Computed values

Compound	Symmetry	System	Method	Remark	Result
Cs3ScPu2Se6	C2/m	-	r2SCAN+rVV10	-	electron DOS effective mass 10 mₑ; Nc at room temperature 8.1e+20 cm^-3; E(next same-spin CB) − E(lowest CB) 0.00 eV; energy separation to the opposite-spin conduction band minimum 0.50 eV; hole mass 0.75 mₑ; hole density-of-states effective mass 0.71 mₑ
La2Mg16Ag	#160	-	r²SCAN	metallic, and in good metals electrons carry most of the heat	Pugh's ductility index (B/G) 1.50; compressional wave velocity 5.28 km/s; S-wave velocity VS 3.14 km/s; vm 3.47 km/s; characteristic Debye temperature Θ 357 K; minimum lattice thermal conductivity κ_min 0.77 W/m·K
Ga2BN2P	#44	under uniaxial strain of +2% in the [001] direction, other dimensions fixed	HSE	-	calculated smallest direct gap 2.258 eV
Fr2ZrW3O12	C2	W vacancy, site 2b at 0 0.48 0.5	r2SCAN with HSE06 band edges	further charges may be stable	number of unpaired electrons in the -1 charge state 1; number of unpaired electrons in the -4 charge state 0.00; number of unpaired electrons in the -6 charge state 0.00